| crystal | space group | case | functional | remark | result |
|---|---|---|---|---|---|
| Mg2NiH4 | C2/c | holes | HSE06 with spin–orbit coupling | - | thermoelectric power at room temperature and a carrier density of 1e+18 cm⁻³ 660 μV/K; thermoelectric power at room temperature and a carrier density of 1e+19 cm⁻³ 462 μV/K; thermoelectric power at room temperature and a carrier density of 1e+20 cm⁻³ 268 μV/K; thermoelectric power at room temperature and a carrier density of 1e+21 cm⁻³ 111 μV/K |
| PtCoSi$_{4}$ | #166 | - | DFT (r2SCAN) | - | ρλ along the worst axis 25.0 ×10⁻¹⁶ Ω m² |
| non-crystalline ZnSnGaInO$_{x}$ (Zn:Sn:Ga:In = 42:31:22:5) | - | - | r2SCAN+rVV10 | a learned potential made the glass | κ$_{min}$ (Cahill-Pohl, 300 K) 0.99 W/m·K; κ$_{min}$ (Cahill-Pohl, high-T limit) 1.1 W/m·K; longitudinal wave velocity 5.31 km s⁻¹; transverse sound velocity v$_{t}$ 2.66 km s⁻¹ |
| CrO(SO4) | Pnma | - | r2SCAN+U | - | principal EFG component V$_{zz}$ at the Cr site -10.2 ×10²¹ V/m²; quadrupole asymmetry parameter for chromium 0.04; Cr NQCC (absolute value) 37.1 MHz; highest NQR transition frequency for Cr 18.5 MHz; principal EFG component V$_{zz}$ at the S site 1.22 ×10²¹ V/m²; quadrupole asymmetry parameter for sulfur 0.73 |